Simulation summary

MS-B86bl predicts that tetragonal In3GaSb4 [P4/mmm] has a unit cell volume of 216.1 Å³ and a number of formula units Z of 1.

MACE-MPA-0 (machine-learned potential) gives Ir3NiSi8 [Pmmm] a cell volume V of 181.1 Å³ and a number of atoms in the cell of 12.